First-principles data

compound	space group	theory	electron-phonon coupling λ, with spin-orbit coupling
NbPo₃	Cmcm	linear response in PBEsol, with spin-orbit coupling	0.36